Calculated properties

1. Pd5AuH4 (C2/m): r²SCAN energy above hull 8 meV/atom, cohesive energy 3.43 eV/atom, states at Fermi level 0.23 per eV per atom, unenhanced Sommerfeld coefficient 5.5 mJ/(mol K²), density 11.34 g/cm³, formation energy with spin-orbit coupling -0.099 eV/atom
2. orthorhombic BaAgGa2Sn (Imm2): r²SCAN energy above hull 43 meV/atom, cohesive energy 3.20 eV/atom, states at Fermi level 0.39 per eV per atom, unenhanced Sommerfeld coefficient 4.55 mJ/(mol K²), density 6.72 g/cm³, formation energy with spin-orbit coupling -0.428 eV/atom
3. hexagonal ScMoB4 (P6/mmm): r²SCAN energy above hull 74 meV/atom, cohesive energy 6.44 eV/atom, states at Fermi level 0.31 per eV per atom, unenhanced Sommerfeld coefficient 4.32 mJ/(mol K²), density 5.54 g/cm³
4. tetragonal SrAgGa6 (P4/mmm): r²SCAN energy above hull 9 meV/atom, cohesive energy 3.00 eV/atom, states at Fermi level 0.26 per eV per atom, unenhanced Sommerfeld coefficient 4.88 mJ/(mol K²), density 6.29 g/cm³
5. Y2MgAl (P4/mmm): r²SCAN energy above hull 18 meV/atom, cohesive energy 3.69 eV/atom, states at Fermi level 0.63 per eV per atom, unenhanced Sommerfeld coefficient 5.96 mJ/(mol K²), density 3.78 g/cm³
6. tetragonal Zr3NbRh2 (P4/mmm): r²SCAN energy above hull 42 meV/atom, cohesive energy 6.28 eV/atom, states at Fermi level 0.68 per eV per atom, unenhanced Sommerfeld coefficient 9.66 mJ/(mol K²), density 8.57 g/cm³
7. rhombohedral BaSr2Zn2Ge2 (R-3m): r2SCAN+rVV10 energy above hull 67 meV/atom, cohesive energy 3.04 eV/atom, states at Fermi level 0.28 per eV per atom, unenhanced Sommerfeld coefficient 4.69 mJ/(mol K²), density 4.58 g/cm³
8. hexagonal Pd2ZrGa (P6_3/mmc): r²SCAN energy above hull 15 meV/atom, cohesive energy 4.97 eV/atom, states at Fermi level 0.63 per eV per atom, unenhanced Sommerfeld coefficient 5.92 mJ/(mol K²), density 9.10 g/cm³
9. IrCu3Zn (P21/m): r²SCAN energy above hull 105 meV/atom, cohesive energy 4.05 eV/atom, states at Fermi level 0.40 per eV per atom, unenhanced Sommerfeld coefficient 4.75 mJ/(mol K²), density 11.88 g/cm³, formation energy with spin-orbit coupling 0.008 eV/atom
10. orthorhombic Y2Rh4Ge3 (Cmce): r²SCAN energy above hull 65 meV/atom, cohesive energy 5.53 eV/atom, states at Fermi level 0.45 per eV per atom, unenhanced Sommerfeld coefficient 9.54 mJ/(mol K²), density 8.80 g/cm³
11. monoclinic Sr3Pt2Bi4 (C2/m): r2SCAN+rVV10 energy above hull 68 meV/atom, cohesive energy 3.90 eV/atom, states at Fermi level 0.32 per eV per atom, unenhanced Sommerfeld coefficient 6.84 mJ/(mol K²), density 9.39 g/cm³, formation energy with spin-orbit coupling -0.712 eV/atom
12. Ni2In-type MnFeGe (P6_3/mmc): r²SCAN energy above hull 84 meV/atom, cohesive energy 4.00 eV/atom, states at Fermi level 0.49 per eV per atom, unenhanced Sommerfeld coefficient 3.45 mJ/(mol K²), density 7.71 g/cm³
13. triclinic Ni13Pd2 (P-1): r²SCAN energy above hull 108 meV/atom, cohesive energy 4.48 eV/atom, states at Fermi level 1.16 per eV per atom, unenhanced Sommerfeld coefficient 41.1 mJ/(mol K²), density 9.52 g/cm³
14. Ba2Au3Zn4Ga (P-4m2): r²SCAN energy above hull 38 meV/atom, cohesive energy 2.80 eV/atom, states at Fermi level 0.47 per eV per atom, unenhanced Sommerfeld coefficient 11.0 mJ/(mol K²), density 8.83 g/cm³, formation energy with spin-orbit coupling -0.502 eV/atom
15. tetragonal ordered La2Mg0.5Zn2.5 (P4/mmm): r²SCAN energy above hull 71 meV/atom, cohesive energy 2.74 eV/atom, states at Fermi level 0.76 per eV per atom, unenhanced Sommerfeld coefficient 8.95 mJ/(mol K²), density 6.08 g/cm³
16. tetragonal Fe2Rh3Zn (P4/mmm): r²SCAN energy above hull 0.0 meV/atom, cohesive energy 4.88 eV/atom, states at Fermi level 0.21 per eV per atom, unenhanced Sommerfeld coefficient 3.00 mJ/(mol K²), density 10.05 g/cm³